Computed values

Q: What does PBEsol+DMFT give for the CaMn2NP(100) surface in Cmcm (3.6 Å film)?
A: The largest persistent d-electron local moment in the paramagnet is 3.899 μ_B and the largest instantaneous d-shell magnetic moment is 4.008 μ_B.

Q: What does PBEsol+DMFT give for HfNbN2 in P-6m2 (1 + 1 superlattice)?
A: The largest persistent d-electron local moment in the paramagnet is 0.000 μ_B, the largest instantaneous d-shell magnetic moment is 1.575 μ_B and the quasiparticle mass renormalization is 1.021.

Q: What does PBEsol+DMFT give for Nb substituting for Sn in IrSn2 in Fm-3m (1 in 16)?
A: The largest persistent d-electron local moment in the paramagnet is 0.064 μ_B and the largest instantaneous d-shell magnetic moment is 1.708 μ_B.

Task: estimate the PBEsol+DMFT result for MnCo5Sb in P4/mmm.
Answer: largest persistent d-electron local moment in the paramagnet 1.001 μ_B, largest instantaneous d-shell magnetic moment 2.276 μ_B and quasiparticle mass renormalization 1.763

Task: estimate the PBEsol+DMFT result for Zr3PdNi3Bi4 in Pm.
Answer: largest persistent d-electron local moment in the paramagnet 0.063 μ_B, largest instantaneous d-shell magnetic moment 0.978 μ_B and quasiparticle mass renormalization 1.132

Q: What does PBEsol+DMFT give for Mn3Ge in Pm-3m (+1.5% shear strain between [001] and [110])?
A: The largest persistent d-electron local moment in the paramagnet is 1.924 μ_B and the largest instantaneous d-shell magnetic moment is 2.611 μ_B.

Task: estimate the PBEsol+DMFT result for the (311) surface of γ′-Ni3Al in Pm-3m (4.2 Å film).
Answer: largest persistent d-electron local moment in the paramagnet 0.386 μ_B, largest instantaneous d-shell magnetic moment 1.002 μ_B and quasiparticle mass renormalization 2.162

Task: estimate the PBEsol+DMFT result for Hf3FeRh2 in P4/mmm.
Answer: largest persistent d-electron local moment in the paramagnet 0.723 μ_B, largest instantaneous d-shell magnetic moment 1.800 μ_B and quasiparticle mass renormalization 1.562

Q: What does PBEsol+DMFT give for Fe substituting for Mn (site 2 of 4) in Mn13Si3 in Pm-3m (1 in 26)?
A: The largest persistent d-electron local moment in the paramagnet is 2.504 μ_B and the largest instantaneous d-shell magnetic moment is 2.906 μ_B.

Q: What does PBEsol+DMFT give for K2HfRuO6 in Fm-3m?
A: The largest persistent d-electron local moment in the paramagnet is 1.137 μ_B, the largest instantaneous d-shell magnetic moment is 1.987 μ_B and the quasiparticle mass renormalization is 1.970.

Q: What does PBEsol+DMFT give for chromium sulfide bromide in C2/m?
A: The largest persistent d-electron local moment in the paramagnet is 3.142 μ_B and the largest instantaneous d-shell magnetic moment is 3.348 μ_B.

Q: What does PBEsol+DMFT give for L12 MnNi3 in Pm-3m?
A: The largest persistent d-electron local moment in the paramagnet is 3.441 μ_B and the largest instantaneous d-shell magnetic moment is 3.621 μ_B.

Q: What does PBEsol+DMFT give for NbMoW2Ru4Co8 in I4mm?
A: The largest persistent d-electron local moment in the paramagnet is 0.209 μ_B, the largest instantaneous d-shell magnetic moment is 1.766 μ_B and the quasiparticle mass renormalization is 1.381.

Q: What does PBEsol+DMFT give for the Ir2Ni(001) surface in I4/mmm (5.4 Å film)?
A: The largest persistent d-electron local moment in the paramagnet is 0.143 μ_B, the largest instantaneous d-shell magnetic moment is 1.082 μ_B and the quasiparticle mass renormalization is 1.103.

Q: What does PBEsol+DMFT give for Ta6FeGa2 in P-62m?
A: The largest persistent d-electron local moment in the paramagnet is 0.110 μ_B, the largest instantaneous d-shell magnetic moment is 1.726 μ_B and the quasiparticle mass renormalization is 1.054.

Q: What does PBEsol+DMFT give for HfVGe in P4/nmm?
A: The largest persistent d-electron local moment in the paramagnet is 0.182 μ_B, the largest instantaneous d-shell magnetic moment is 1.849 μ_B and the quasiparticle mass renormalization is 1.213.

Q: What does PBEsol+DMFT give for Ti2BrI5 in Amm2?
A: The largest persistent d-electron local moment in the paramagnet is 0.869 μ_B and the largest instantaneous d-shell magnetic moment is 1.547 μ_B.

Q: What does PBEsol+DMFT give for MnFeGa in I4mm?
A: The largest persistent d-electron local moment in the paramagnet is 0.716 μ_B and the largest instantaneous d-shell magnetic moment is 2.165 μ_B.

Q: What does PBEsol+DMFT give for NbZrTa2N4 in Pmm2 (on the lattice of HfZrTa2N4)?
A: The largest persistent d-electron local moment in the paramagnet is 0.068 μ_B, the largest instantaneous d-shell magnetic moment is 1.580 μ_B and the quasiparticle mass renormalization is 1.020.

Q: What does PBEsol+DMFT give for the LuNi(010) surface in Pnma (4.0 Å film)?
A: The largest persistent d-electron local moment in the paramagnet is 0.026 μ_B and the largest instantaneous d-shell magnetic moment is 0.975 μ_B.

Q: What does PBEsol+DMFT give for VSn2Se6 in P-31m (remark: not the ground state)?
A: The largest persistent d-electron local moment in the paramagnet is 0.669 μ_B, the largest instantaneous d-shell magnetic moment is 1.942 μ_B and the quasiparticle mass renormalization is 1.392.

Task: estimate the PBEsol+DMFT result for PdPt2AgO6 in Cmmm (+2.4% biaxial strain in the (001) plane).
Answer: largest persistent d-electron local moment in the paramagnet 0.019 μ_B, largest instantaneous d-shell magnetic moment 0.845 μ_B and quasiparticle mass renormalization 1.000

Q: What does PBEsol+DMFT give for a (10-10)-oriented slab of Ti6SnSb2 (about 12 Å thick (on the ordered crystal's own axes), with Hf for the outermost Ti)?
A: The largest persistent d-electron local moment in the paramagnet is 0.417 μ_B, the largest instantaneous d-shell magnetic moment is 1.706 μ_B and the quasiparticle mass renormalization is 1.238.

Task: estimate the PBEsol+DMFT result for LiRhS2 in P-3m1.
Answer: largest persistent d-electron local moment in the paramagnet 0.000 μ_B and largest instantaneous d-shell magnetic moment 1.161 μ_B

Task: estimate the PBEsol+DMFT result for Co3PtPd in R3m.
Answer: largest persistent d-electron local moment in the paramagnet 1.638 μ_B and largest instantaneous d-shell magnetic moment 1.890 μ_B

Q: What does PBEsol+DMFT give for V5W2Cr in I4/mmm?
A: The largest persistent d-electron local moment in the paramagnet is 0.351 μ_B, the largest instantaneous d-shell magnetic moment is 2.032 μ_B and the quasiparticle mass renormalization is 1.244.

Q: What does PBEsol+DMFT give for HfNiSi3 in P2/m?
A: The largest persistent d-electron local moment in the paramagnet is 0.000 μ_B, the largest instantaneous d-shell magnetic moment is 0.947 μ_B and the quasiparticle mass renormalization is 1.018.

Q: What does PBEsol+DMFT give for BaVMnP2 in C2?
A: The largest persistent d-electron local moment in the paramagnet is 2.147 μ_B and the largest instantaneous d-shell magnetic moment is 2.718 μ_B.

Task: estimate the PBEsol+DMFT result for 2H-niobium diselenide in P6_3/mmc.
Answer: largest persistent d-electron local moment in the paramagnet 0.282 μ_B, largest instantaneous d-shell magnetic moment 1.713 μ_B and quasiparticle mass renormalization 1.207

Q: What does PBEsol+DMFT give for V2Ta4C3N3 in P3m1 (on the lattice of V2W4C3N3)?
A: The largest persistent d-electron local moment in the paramagnet is 0.234 μ_B, the largest instantaneous d-shell magnetic moment is 1.737 μ_B and the quasiparticle mass renormalization is 1.111.

Task: estimate the PBEsol+DMFT result for Fe5Ge3 in C2/c.
Answer: largest persistent d-electron local moment in the paramagnet 1.792 μ_B and largest instantaneous d-shell magnetic moment 2.295 μ_B

Q: What does PBEsol+DMFT give for a neutral V-on-Mo antisite (site 2 of 3) in Mo3VSe3Te5 in P3m1 (36-atom cell)?
A: The largest persistent d-electron local moment in the paramagnet is 0.796 μ_B and the largest instantaneous d-shell magnetic moment is 1.985 μ_B.